DFT results

Calculations on C₁₂H₁₄N₄NiO₆ [#2] with r2SCAN+rVV10 yield an energy above the hull (EAH) of 168 meV/atom, an E_coh of 4.92 eV atom⁻¹ and a D_calc of 1.82 g cm⁻³.